DFT results

| formula | symmetry | method | remark | result |
|---|---|---|---|---|
| PtAuHg2Ge2 | R-3m | PBE | - | unit cell volume (hexagonal axes) 400.5 Å³; number of formula units Z 3 |
| YBiO2Se | Cmcm | PET-OMAD-S (machine-learned potential) | - | volume of the conventional unit cell (Z = 4) 350.0 Å³; volume per atom 17.50 Å³ |
| InGa2NAs2 | Imm2 | HSE06 | - | volume of the unit cell 240.3 Å³; number of formula units Z 2; volume per atom 20.03 Å³ |
| Sc5B | C2/m | PET-MAD-S 1.6 (machine-learned potential) | - | unit cell volume 269.3 Å³; number of atoms in the cell 12; volume per atom 22.44 Å³ |
| HfRuAl2 | F-43m | r2SCAN | - | unit cell volume (16 atoms) 249.3 Å³ |
| NaAgF4 | I4/mcm | r2SCAN | - | volume of the conventional unit cell (Z = 4) 314.4 Å³ |
| TiReAs2 | Pmc21 | PET-OMat-S (machine-learned potential) | - | volume of the unit cell (8 atoms) 131.2 Å³; volume per atom 16.40 Å³ |
| In2Ga3AlN6 | P3m1 | GFN1-xTB (tight binding) | - | unit cell volume 170.8 Å³; number of formula units Z 1; volume per atom 14.24 Å³ |
| RbLa2Ti2NbO10 | P4mm | r2SCAN | - | unit cell volume (16 atoms) 227.0 Å³ |
| SrCaCo2O5 | Pmmm | MACE-MPA-0 (machine-learned potential) | - | conventional cell volume (Z = 1) 112.6 Å³; volume per atom 12.51 Å³ |
| ordered In0.5Ga0.5Sb | P3m1 | r2SCAN+D3(BJ) | - | unit cell volume (4 atoms) 126.2 Å³; volume per atom 31.55 Å³ |
| cotunnite-type PbBr2 | Pnma | optB88-vdW | - | unit cell volume 372.2 Å³; number of formula units Z 4 |
| W2SO9 | P4/mmm | PET-MAD-S 1.6 (machine-learned potential) | - | conventional cell volume (Z = 1) 148.7 Å³ |
| face-centered tetragonal In | - | GAM | doubtful | cell volume (2 atoms) 54.68 Å³; volume per atom 27.34 Å³ |
| Ba4Mg3ZnGe4 | I-42m | HSE06 | - | unit-cell volume 679.4 Å³; number of atoms in the cell 24 |
| Ca2NiCoN2 | P4_2/mcm | r2SCAN | - | cell volume (12 atoms) 176.5 Å³ |